W$_{3}$NbC$_{4}$ (Fmm2)
functional: GGA-PBEsol
average DOS within approximately ±0.2 eV of the Fermi level: 0.355 states/eV per atom

CoNi5 (Cmmm)
functional: WC
average DOS within approximately ±0.2 eV of the Fermi level: 1.335 states/eV per atom
spin polarization ratio near the Fermi energy: -76.78 %
highest spin magnetic moment among all atomic sites: 1.805 μ_B